Crystal	Symmetry	Method	Remark	Calculated smallest direct band-gap energy E_g,dir [eV]	experiment
Tb4GaSbS9	Aea2	PBE+D3	4f levels left out	2.23	band gap = 2.44 eV (orthorhombic)